Simulation summary

At the r2SCAN with spin–orbit coupling level, electrons in UTiNb2O10 (Fddd) (remark: The electrons are so heavy that they may hop rather than move in bands, which the calculation assumes) shows a S at carrier concentration 1e+18 cm⁻³ and T = 300 K of -806 μV/K, a S at carrier concentration 1e+19 cm⁻³ and T = 300 K of -608 μV/K, a S at carrier concentration 1e+20 cm⁻³ and T = 300 K of -409 μV/K and a S at carrier concentration 1e+21 cm⁻³ and T = 300 K of -208 μV/K.
At the r2SCAN with spin–orbit coupling level, holes in CsGaHP3O10 (C2) (remark: The holes are so heavy that they may hop rather than move in bands, which the calculation assumes) shows a S at carrier concentration 1e+18 cm⁻³ and T = 300 K of 778 μV/K, a S at carrier concentration 1e+19 cm⁻³ and T = 300 K of 580 μV/K, a S at carrier concentration 1e+20 cm⁻³ and T = 300 K of 382 μV/K and a S at carrier concentration 1e+21 cm⁻³ and T = 300 K of 182 μV/K.
According to r2SCAN with spin–orbit coupling, electrons in KBrF4 (I4/mcm) has a S at carrier concentration 1e+18 cm⁻³ and T = 300 K of -542 μV/K, a S at carrier concentration 1e+19 cm⁻³ and T = 300 K of -345 μV/K, a S at carrier concentration 1e+20 cm⁻³ and T = 300 K of -163 μV/K and a S at carrier concentration 1e+21 cm⁻³ and T = 300 K of -48 μV/K.
According to r2SCAN with spin–orbit coupling, electrons in Sr2Ta2O7 (Fd-3m) has a S at carrier concentration 1e+18 cm⁻³ and T = 300 K of -550 μV/K, a S at carrier concentration 1e+19 cm⁻³ and T = 300 K of -354 μV/K, a S at carrier concentration 1e+20 cm⁻³ and T = 300 K of -178 μV/K and a S at carrier concentration 1e+21 cm⁻³ and T = 300 K of -73 μV/K.